{"compound": "GeV2O6", "space_group": "P4_2/mnm, No. 136", "method": "r²SCAN+U", "volume of the conventional unit cell [Å³]": 173.5, "number of atoms in the cell": 18}
{"compound": "Sc4AsSb3", "space_group": "Cmmm, No. 65", "method": "r²SCAN", "volume of the conventional unit cell [Å³]": 386.7, "number of formula units Z": 2, "volume per atom [Å³]": 24.17}
{"compound": "VCr7", "space_group": "Cmmm, No. 65", "method": "MACE-MPA-0 (machine-learned potential)", "volume of the conventional unit cell (16 atoms) [Å³]": 191.6}
{"compound": "B3AlP2Sb2", "space_group": "P3m1, No. 156", "method": "HSE", "volume of the conventional unit cell [Å³]": 136.4, "number of atoms in the cell": 8, "volume per atom [Å³]": 17.04}
{"compound": "HfTiIr2Sb2", "space_group": "Pm", "method": "r²SCAN", "volume of the conventional unit cell [Å³]": 481.4, "number of atoms in the cell": 24}
{"compound": "LaCu2HgSi", "space_group": "I4mm, No. 107", "method": "GGA-PBEsol", "volume of the conventional unit cell (Z = 2) [Å³]": 186.3}
{"compound": "LiCaCuSi", "space_group": "Pmmn, No. 59", "method": "r²SCAN", "volume of the conventional unit cell (16 atoms) [Å³]": 290.7}
{"compound": "WAlO4", "space_group": "I4_1/a, No. 88", "method": "r²SCAN", "volume of the conventional unit cell (48 atoms) [Å³]": 487.1}
{"compound": "BaPbO2", "space_group": "C2/c", "method": "r²SCAN", "volume of the conventional unit cell [Å³]": 320.5, "number of formula units Z": 4}
{"compound": "ZrAsBr", "space_group": "P3m1, No. 156", "method": "PET-OMAD-S+D3(BJ) (machine-learned potential)", "volume of the conventional unit cell (3 atoms) [Å³]": 70.98}
{"compound": "ZrS2", "space_group": "I4_1/amd, No. 141", "method": "GGA-PBE", "volume of the conventional unit cell [Å³]": 291.3, "number of atoms in the cell": 12}
{"compound": "LaLuNi2Al4", "space_group": "Amm2, No. 38", "method": "r²SCAN", "volume of the conventional unit cell [Å³]": 294.1, "number of atoms in the cell": 16, "volume per atom [Å³]": 18.38}
{"compound": "NbPdAg", "space_group": "I4mm, No. 107", "method": "WC", "volume of the conventional unit cell [Å³]": 97.48, "number of atoms in the cell": 6}
{"compound": "spinel MgSc2S4", "method": "r²SCAN", "volume of the conventional unit cell [Å³]": 1212, "number of atoms in the cell": 56}
{"compound": "TlO3Cl", "space_group": "R3m, No. 160", "method": "r²SCAN", "volume of the conventional unit cell (hexagonal axes, 15 atoms) [Å³]": 256.6, "volume per atom [Å³]": 17.11}
{"compound": "Li3As", "space_group": "P6/mmm, No. 191", "method": "PET-OMAD-S+D3(BJ) (machine-learned potential)", "volume of the conventional unit cell (4 atoms) [Å³]": 80.13}
{"compound": "Ca2ZnGa", "space_group": "Fm-3m, No. 225", "method": "vdW-DF3-opt1", "volume of the conventional unit cell (Z = 4) [Å³]": 372.4, "volume per atom [Å³]": 23.28}
{"compound": "Cu3Se2", "space_group": "R32", "method": "optB86b-vdW", "volume of the conventional unit cell (hexagonal axes) [Å³]": 252.2, "number of atoms in the cell": 15, "volume per atom [Å³]": 16.81}
{"compound": "CuPt-type In0.5Ga0.5As", "method": "MACE-MPA-0 (machine-learned potential)", "volume of the conventional unit cell (hexagonal axes, 12 atoms) [Å³]": 322.0, "volume per atom [Å³]": 26.83}
{"compound": "GaAl2P2Sb", "space_group": "Imm2, No. 44", "method": "HSE", "volume of the conventional unit cell [Å³]": 276.7, "number of atoms in the cell": 12}
{"compound": "Na6Ni3MnSb2O12", "space_group": "P2", "method": "r²SCAN+U", "volume of the conventional unit cell (24 atoms) [Å³]": 265.0}
{"compound": "BaCu2SnSe4", "space_group": "P3_121, No. 152", "method": "r²SCAN+rVV10", "volume of the conventional unit cell [Å³]": 627.6, "number of formula units Z": 3}
{"compound": "Mg2HgGe", "space_group": "Fm-3m, No. 225", "method": "r²SCAN+D3(BJ)", "volume of the conventional unit cell [Å³]": 313.2, "number of formula units Z": 4}
{"compound": "SrTh3RuS3", "space_group": "Pm-3m, No. 221", "method": "r²SCAN+rVV10", "volume of the conventional unit cell [Å³]": 194.5, "number of formula units Z": 1, "volume per atom [Å³]": 24.31}